With DFT (PBEsol), we obtain for MgFePd2 (Pmmm) (remark: not the ground state) a unit cell volume of 57.56 Å³, a number of atoms in the cell of 4 and a volume per atom of 14.39 Å³.
With PBE+U, we obtain for Bi$_{8}$Pd$_{4}$Gd$_{3}$ (No. 55) a volume of the unit cell (30 atoms) of 795.9 Å³ and a volume per atom of 26.53 Å³.
Calculations on Mn$_{3}$CrMo$_{2}$ (No. 166) with HSE06 hybrid DFT yield a volume of the conventional unit cell (hexagonal axes) of 217.4 Å³ and a number of atoms in the cell of 18.
Calculations on B2 LuAu with AM05 yield a conventional cell volume of 41.70 Å³ and a number of atoms in the cell of 2.
With DFT (PBEsol), we obtain for MgBaN$_{4}$ (No. 5) a volume of the unit cell (12 atoms) of 179.9 Å³.
Calculations on Ga$_{7}$MgCa$_{2}$ (No. 115) with r2SCAN meta-GGA yield a unit cell volume of 201.9 Å³ and a number of formula units Z of 1.
Calculations on PtNd$_{2}$BaO$_{5}$ (No. 127) with HSE06 hybrid DFT yield a cell volume of 271.3 Å³ and a number of atoms in the cell of 18.
With r²SCAN+rVV10, we obtain for Ge$_{2}$RuI$_{6}$ (No. 12) a unit cell volume (Z = 2) of 609.7 Å³.
With r2SCAN meta-GGA, we obtain for Cu$_{10}$CaSr (No. 47) a cell volume V (12 atoms) of 182.3 Å³.
With r²SCAN+rVV10, we obtain for Sn$_{2}$Ga$_{2}$Zn$_{3}$Sr$_{6}$Se$_{16}$ (No. 199) a unit cell volume of 3148 Å³, a number of formula units Z of 4 and a volume per atom of 27.14 Å³.
Calculations on InAg (No. 187) with MACE-MPA-0 (machine-learned potential) yield a conventional cell volume (2 atoms) of 42.41 Å³ and a volume per atom of 21.21 Å³.
Calculations on Ni$_{4}$CoNb$_{3}$Si$_{4}$ (No. 6) with r2SCAN meta-GGA yield a volume of the unit cell (Z = 1) of 153.8 Å³.
Calculations on Ti$_{2}$BaO$_{5}$ (No. 5) with HSE06 hybrid DFT yield a unit cell volume (Z = 6) of 610.0 Å³ and a volume per atom of 12.71 Å³.
With LAK, we obtain for Sn$_{3}$Ba$_{2}$O$_{8}$ (No. 12) a unit cell volume (26 atoms) of 429.4 Å³.
With SevenNet-l3i5+D3(BJ) (machine-learned potential), we obtain for Lu2CCl2 (C2/m) a volume of the conventional unit cell of 202.6 Å³ and a number of formula units Z of 2.
Calculations on C$_{6}$H$_{8}$AgIN$_{2}$ (No. 2) with r²SCAN+rVV10 yield a conventional cell volume (36 atoms) of 412.9 Å³.